Simulation summary

F-43m ZnSe(110) on I4/mmm Bi2O2Se(103) was studied in r2SCAN+rVV10, where its work per unit area to separate the interface into two free surfaces equals 0.543 J/m², its smallest cross-interface atomic separation equals 1.97 angstrom and its dipole-induced potential shift at the interface equals 0.680 eV. Cr$_2$AlC(0001) [P6$_3$/mmc]/PbTiO$_3$(100) [P4mm] was studied in r2SCAN+rVV10 (remark: this method failed a lab check: work of separation), where its work per unit area to separate the interface into two free surfaces equals 2.73 J/m².